Calculated properties

Compound	Symmetry	Theory	Remark	Result
inverse spinel magnesium indate	Imma	SevenNet-0+D3(BJ) (machine-learned potential)	-	volume of the conventional unit cell 357.7 Å³; number of atoms in the cell 28; volume per atom 12.77 Å³
BaSrZrSnO6	P42/mmc	DFT-PBEsol	-	volume of the conventional unit cell 279.7 Å³; number of atoms in the cell 20
In3PSb2	Cmmm	DFT-PBE	doubtful: the cell's symmetry or starting geometry may have kept it from a lower structure	volume of the conventional unit cell (24 atoms) 640.0 Å³; volume per atom 26.66 Å³
intermetallic YZr2Ru3	P4/mmm	DFT (r2SCAN)	-	volume of the conventional unit cell (Z = 1) 108.4 Å³; volume per atom 18.06 Å³